r2SCAN run on orthorhombic Ca3GeO in Pnma, at T = 300 K finished: κph = 2.9 W/(m K), isotope-pure lattice thermal conductivity (LTC) = 2.9 W/(m K), κ_lat (grain size 100 nm) = 2.6 W/(m K), thermal diffusivity of the lattice = 1.6 mm²/s, constant-volume heat capacity = 1.81 MJ/(m³ K), anharmonic phonon line width in % of frequency (heat-capacity-weighted average) = 2.3
r2SCAN run on monoclinic NbO2 in C2, at T = 600 K (remark: metallic, and in good metals electrons carry most of the heat; the lattice part leaves out scattering by electrons, so may be too high) finished: κph = 3.1 W/(m K), isotope-pure lattice thermal conductivity (LTC) = 3.1 W/(m K), κ_lat (grain size 100 nm) = 2.4 W/(m K), thermal diffusivity of the lattice = 1.0 mm²/s, constant-volume heat capacity = 2.98 MJ/(m³ K), anharmonic phonon line width in % of frequency (heat-capacity-weighted average) = 4.2
r2SCAN run on cubic CuCr4GeS8 in F-43m, at T = 300 K (remark: metallic, and in good metals electrons carry most of the heat; the lattice part leaves out scattering by electrons, so may be too high) finished: κph = 7.8 W/(m K), isotope-pure lattice thermal conductivity (LTC) = 7.9 W/(m K), κ_lat (grain size 100 nm) = 4.7 W/(m K), thermal diffusivity of the lattice = 3.8 mm²/s, constant-volume heat capacity = 2.06 MJ/(m³ K), anharmonic phonon line width in % of frequency (heat-capacity-weighted average) = 0.90
r2SCAN run on rhombohedral Al3O3N in R-3m, at T = 300 K finished: lattice thermal conductivity along the a axis = 40 W/(m K), lattice contribution to the b-axis thermal conductivity = 40 W/(m K), c-axis lattice thermal conductivity = 46 W/(m K)
r2SCAN run on rhombohedral MgIn2N2 in R-3m, at T = 600 K finished: κph = 4.4 W/(m K), isotope-pure lattice thermal conductivity (LTC) = 4.4 W/(m K), κ_lat (grain size 100 nm) = 3.2 W/(m K), thermal diffusivity of the lattice = 1.6 mm²/s, constant-volume heat capacity = 2.71 MJ/(m³ K), anharmonic phonon line width in % of frequency (heat-capacity-weighted average) = 6.6
r2SCAN run on petedunnite (CaZnSi2O6), at T = 600 K finished: lattice thermal conductivity along the a axis = 2.4 W/(m K), lattice contribution to the b-axis thermal conductivity = 2.2 W/(m K), c-axis lattice thermal conductivity = 4.5 W/(m K)
r2SCAN run on orthorhombic BaH2 in Pnma, at T = 300 K finished: lattice thermal conductivity along the a axis = 5.2 W/(m K), lattice contribution to the b-axis thermal conductivity = 5.8 W/(m K), c-axis lattice thermal conductivity = 5.4 W/(m K)
r²SCAN+U run on orthorhombic SrV2O(PO4)2 in Pnma, at T = 300 K finished: lattice thermal conductivity along the a axis = 1.6 W/(m K), lattice contribution to the b-axis thermal conductivity = 1.8 W/(m K), c-axis lattice thermal conductivity = 1.4 W/(m K)
r²SCAN+U run on monoclinic BaFe2(P2O7)2 in C2/c, at T = 600 K finished: κph = 1.1 W/(m K), isotope-pure lattice thermal conductivity (LTC) = 1.1 W/(m K), κ_lat (grain size 100 nm) = 1.1 W/(m K), thermal diffusivity of the lattice = 0.40 mm²/s, constant-volume heat capacity = 2.84 MJ/(m³ K), anharmonic phonon line width in % of frequency (heat-capacity-weighted average) = 5.5
r2SCAN run on AlAsTe in Pca21, at 300 K finished: lattice thermal conductivity along the a axis = 5.7 W/(m K), lattice contribution to the b-axis thermal conductivity = 4.5 W/(m K), c-axis lattice thermal conductivity = 5.9 W/(m K)
r2SCAN run on orthorhombic BaMgTe2O7 in Ama2, at T = 600 K finished: lattice thermal conductivity along the a axis = 3.2 W/(m K), lattice contribution to the b-axis thermal conductivity = 1.1 W/(m K), c-axis lattice thermal conductivity = 2.3 W/(m K)
r²SCAN+rVV10 run on tetragonal BaAu2S2 in I41/amd, at T = 300 K finished: κph = 1.5 W/(m K), isotope-pure lattice thermal conductivity (LTC) = 1.5 W/(m K), κ_lat (grain size 100 nm) = 1.3 W/(m K), thermal diffusivity of the lattice = 1.0 mm²/s, constant-volume heat capacity = 1.47 MJ/(m³ K), anharmonic phonon line width in % of frequency (heat-capacity-weighted average) = 2.2
r2SCAN run on monoclinic Cd2P3I in C2/c, at T = 600 K finished: lattice thermal conductivity along the a axis = 1.1 W/(m K), lattice contribution to the b-axis thermal conductivity = 0.98 W/(m K), c-axis lattice thermal conductivity = 1.3 W/(m K)
r²SCAN+rVV10 run on tetragonal AgIn4AlSe8 in P-42m, at T = 600 K finished: lattice thermal conductivity along the a axis = 0.94 W/(m K), lattice contribution to the b-axis thermal conductivity = 0.94 W/(m K), c-axis lattice thermal conductivity = 0.45 W/(m K)
r2SCAN run on triclinic CdAl2SeS3 in P1, at T = 600 K finished: κph = 3.0 W/(m K), isotope-pure lattice thermal conductivity (LTC) = 3.0 W/(m K), κ_lat (grain size 100 nm) = 1.7 W/(m K), thermal diffusivity of the lattice = 1.7 mm²/s, constant-volume heat capacity = 1.70 MJ/(m³ K), anharmonic phonon line width in % of frequency (heat-capacity-weighted average) = 2.9
r2SCAN run on ZnSeO4 in Cmcm, at 300 K finished: lattice thermal conductivity along the a axis = 4.1 W/(m K), lattice contribution to the b-axis thermal conductivity = 3.0 W/(m K), c-axis lattice thermal conductivity = 2.7 W/(m K)
r2SCAN run on CrSbS in P213, at 600 K finished: κph = 5.6 W/(m K), isotope-pure lattice thermal conductivity (LTC) = 5.6 W/(m K), κ_lat (grain size 100 nm) = 3.6 W/(m K), thermal diffusivity of the lattice = 2.8 mm²/s, constant-volume heat capacity = 2.02 MJ/(m³ K), anharmonic phonon line width in % of frequency (heat-capacity-weighted average) = 1.3
r2SCAN run on trigonal SrGe4O9 in P321, at T = 300 K finished: lattice thermal conductivity along the a axis = 1.1 W/(m K), lattice contribution to the b-axis thermal conductivity = 1.1 W/(m K), c-axis lattice thermal conductivity = 3.6 W/(m K)
r2SCAN run on monoclinic Y4Al2O9 in P21/c, at T = 600 K finished: κph = 2.0 W/(m K), isotope-pure lattice thermal conductivity (LTC) = 2.0 W/(m K), κ_lat (grain size 100 nm) = 1.7 W/(m K), thermal diffusivity of the lattice = 0.72 mm²/s, constant-volume heat capacity = 2.82 MJ/(m³ K), anharmonic phonon line width in % of frequency (heat-capacity-weighted average) = 6.0
r2SCAN run on rhombohedral Sr3LaNb3O12 in R3, at T = 300 K finished: κph = 2.2 W/(m K), isotope-pure lattice thermal conductivity (LTC) = 2.2 W/(m K), κ_lat (grain size 100 nm) = 1.8 W/(m K), thermal diffusivity of the lattice = 0.90 mm²/s, constant-volume heat capacity = 2.47 MJ/(m³ K), anharmonic phonon line width in % of frequency (heat-capacity-weighted average) = 4.0
r2SCAN run on paracelsian (BaAl2Si2O8), at T = 600 K finished: κph = 2.1 W/(m K), isotope-pure lattice thermal conductivity (LTC) = 2.1 W/(m K), κ_lat (grain size 100 nm) = 1.8 W/(m K), thermal diffusivity of the lattice = 0.86 mm²/s, constant-volume heat capacity = 2.49 MJ/(m³ K), anharmonic phonon line width in % of frequency (heat-capacity-weighted average) = 3.1
r²SCAN+U run on rhombohedral NiGeF6 in R-3, at T = 300 K finished: lattice thermal conductivity along the a axis = 8.0 W/(m K), lattice contribution to the b-axis thermal conductivity = 8.0 W/(m K), c-axis lattice thermal conductivity = 11 W/(m K)
r²SCAN+rVV10 run on orthorhombic In5As3Se3 in Pmm2, at T = 600 K finished: lattice thermal conductivity along the a axis = 1.8 W/(m K), lattice contribution to the b-axis thermal conductivity = 0.94 W/(m K), c-axis lattice thermal conductivity = 1.2 W/(m K)
r2SCAN run on orthorhombic LiNdGeO4 in Pbcn, at T = 600 K finished: κph = 2.5 W/(m K), isotope-pure lattice thermal conductivity (LTC) = 2.5 W/(m K), κ_lat (grain size 100 nm) = 2.1 W/(m K), thermal diffusivity of the lattice = 0.77 mm²/s, constant-volume heat capacity = 3.24 MJ/(m³ K), anharmonic phonon line width in % of frequency (heat-capacity-weighted average) = 4.8
r²SCAN+U run on tetragonal MgMn2F6 in P42/mnm, at T = 300 K finished: lattice thermal conductivity along the a axis = 6.3 W/(m K), lattice contribution to the b-axis thermal conductivity = 6.3 W/(m K), c-axis lattice thermal conductivity = 7.5 W/(m K)
r²SCAN+rVV10 run on ScPS4 in P-1, at 600 K finished: κph = 1.7 W/(m K), isotope-pure lattice thermal conductivity (LTC) = 1.7 W/(m K), κ_lat (grain size 100 nm) = 1.4 W/(m K), thermal diffusivity of the lattice = 0.97 mm²/s, constant-volume heat capacity = 1.80 MJ/(m³ K), anharmonic phonon line width in % of frequency (heat-capacity-weighted average) = 3.9
r²SCAN+U run on Bi2ZnMnO6 in R3, at 300 K finished: κph = 2.9 W/(m K), isotope-pure lattice thermal conductivity (LTC) = 2.9 W/(m K), κ_lat (grain size 100 nm) = 2.1 W/(m K), thermal diffusivity of the lattice = 1.0 mm²/s, constant-volume heat capacity = 2.79 MJ/(m³ K), anharmonic phonon line width in % of frequency (heat-capacity-weighted average) = 4.3
r²SCAN+U run on monoclinic MgFeGe2O6 in C2/c, at T = 300 K finished: κph = 10 W/(m K), isotope-pure lattice thermal conductivity (LTC) = 10 W/(m K), κ_lat (grain size 100 nm) = 6.0 W/(m K), thermal diffusivity of the lattice = 3.8 mm²/s, constant-volume heat capacity = 2.72 MJ/(m³ K), anharmonic phonon line width in % of frequency (heat-capacity-weighted average) = 1.4
r²SCAN+U run on monoclinic MnFeP4O12 in C2/c, at T = 300 K finished: lattice thermal conductivity along the a axis = 1.0 W/(m K), lattice contribution to the b-axis thermal conductivity = 1.3 W/(m K), c-axis lattice thermal conductivity = 1.2 W/(m K)
r2SCAN run on tetragonal Ca3Ta2O8 in I41/a, at T = 300 K finished: κph = 2.0 W/(m K), isotope-pure lattice thermal conductivity (LTC) = 2.0 W/(m K), κ_lat (grain size 100 nm) = 1.7 W/(m K), thermal diffusivity of the lattice = 0.82 mm²/s, constant-volume heat capacity = 2.45 MJ/(m³ K), anharmonic phonon line width in % of frequency (heat-capacity-weighted average) = 3.5
r²SCAN+rVV10 run on trigonal K2SnAs2S6 in P-3, at T = 600 K finished: κph = 0.88 W/(m K), isotope-pure lattice thermal conductivity (LTC) = 0.88 W/(m K), κ_lat (grain size 100 nm) = 0.79 W/(m K), thermal diffusivity of the lattice = 0.54 mm²/s, constant-volume heat capacity = 1.61 MJ/(m³ K), anharmonic phonon line width in % of frequency (heat-capacity-weighted average) = 7.5
r²SCAN+U run on tetragonal BaLa2Cr2O7 in I4/mmm, at T = 600 K finished: κph = 3.5 W/(m K), isotope-pure lattice thermal conductivity (LTC) = 3.5 W/(m K), κ_lat (grain size 100 nm) = 2.6 W/(m K), thermal diffusivity of the lattice = 1.2 mm²/s, constant-volume heat capacity = 2.98 MJ/(m³ K), anharmonic phonon line width in % of frequency (heat-capacity-weighted average) = 4.8